Simulation summary

Within RPBE, MnFePdNi (No. 25) (remark: another spin order may be lower) is found to have a total spin moment of 7.72 μB per formula unit.
Within r2SCAN, Al2CO (Pna21) is found to have a total spin moment of 0.00 μB per formula unit.
TiAgF6 (No. 2) was studied in HSE06 (remark: other calculations of this phase find no net moment), where its total spin moment equals 1.00 μB per formula unit.
In3Sn3RuSi2AsO8 (R3m) was studied in r2SCANh, where its total spin moment equals 0.00 μB per formula unit.
MgMnGa2 (No. 123) was studied in r2SCAN, where its total spin moment equals 0.00 μB per formula unit.
RbLuF4 (No. 63) was studied in r2SCAN, where its total spin moment equals 0.00 μB per formula unit.
BiCoF5 (No. 15) was studied in r2SCAN+U, where its total spin moment equals 0.00 μB per formula unit.
Within r2SCAN, orthoferrite ytterbium ferrite (remark: the magnetic order is undecided) is found to have a total spin moment of 0.00 μB per formula unit.
erbium oxyselenide (No. 164) was studied in HISS (remark: other calculations of this phase find no net moment), where its total spin moment equals 6.0 μB per formula unit.
Within r2SCAN+rVV10, HfSiF8 (No. 113) is found to have a total spin moment of 0.00 μB per formula unit.
Rh3In2Sn2 (No. 12) was studied in r2SCAN, where its total spin moment equals 0.00 μB per formula unit.
Within r2SCAN, Ra2CuSi2O7 (No. 113) is found to have a total spin moment of 0.00 μB per formula unit.
Within r2SCAN, La2C2I (No. 2) is found to have a total spin moment of 0.00 μB per formula unit.
Within r2SCAN, V2Zn5Pt (C222) (remark: another spin order may be lower) is found to have a total spin moment of 4.18 μB per formula unit.
Rh2InTe (No. 14) was studied in r2SCAN, where its total spin moment equals 0.00 μB per formula unit.
Sm6IrO12 (No. 148) was studied in mBEEF (remark: doubtful; another spin order may be lower), where its total spin moment equals 27.00 μB per formula unit.
Mn2ZnAs2 (No. 164) was studied in revPBE (remark: in its own antiferromagnetic order), where its total spin moment equals 0.00 μB per formula unit.
Within r2SCAN+rVV10, Ca2OI2 (No. 72) is found to have a total spin moment of 0.00 μB per formula unit.
AlSi23C23N (No. 6) was studied in r2SCAN, where its total spin moment equals 0.00 μB per formula unit.
Within r2SCAN0, L12 LuPt3 (Pm-3m) is found to have a total spin moment of 0.13 μB per formula unit.
Al2HfF6 (P-3m1) was studied in HSE06+D3, where its total spin moment equals 0.00 μB per formula unit.
SnGeO4 (Cmcm) was studied in r2SCAN+rVV10, where its total spin moment equals 0.00 μB per formula unit.
Ca2CuAl2 (No. 71) was studied in r2SCAN, where its total spin moment equals 0.00 μB per formula unit.
Cs2CuSb (No. 63) was studied in r2SCAN, where its total spin moment equals 0.00 μB per formula unit.